Computed values

Crystal  Space group  Theory  Cell volume per atom [Å³/atom]
rhombohedral PtRhTe3  R-3m  r²SCAN+rVV10  23.6
monoclinic Na2CeUS4  P2/m  r2SCAN  24.5
orthorhombic Y3Cu4Ge4  Immm  r2SCAN  17.5
tetragonal CsCd4P2As  P4/mmm  r2SCAN  27.0
CoNi2Pd6  Fmmm  r2SCAN  13.7
Ca3IrO5  P-1  r2SCAN  13.1
CrRh2  P63/mmc  PBEsol  12.8
monoclinic CsKNiI4  P2_1/m  r²SCAN+U+rVV10  41.2
orthorhombic praseodymium monosilicide  Pnma  r2SCAN  24.8
K2NpMoO6  I4/mmm  r²SCAN+U  13.9
trigonal NaInHfCl6  P-31c  r²SCAN+rVV10  29.0
tetragonal TaMoRu3Co3  P4mm  TM  12.9